At the r2SCAN+rVV10 level, the VN(100)/monolayer InSe junction shows an unrelaxed W_sep of 0.423 J m⁻², an out-of-plane spacing between the 2D layer and the electrode of 3.11 Å, a contact work function of 3.80 eV and a change in vacuum level upon adsorption of the 2D material of 0.356 eV.